Ba4Te3Se in Pm-3m by PBEsol => transverse sound velocity vt of the polycrystalline aggregate 1.899 km/s, Debye temperature from elastic wave velocities 183.4 K
AlBPSb in P3m1 by PBEsol => transverse sound velocity vt of the polycrystalline aggregate 3.763 km/s, Debye temperature from elastic wave velocities 462.8 K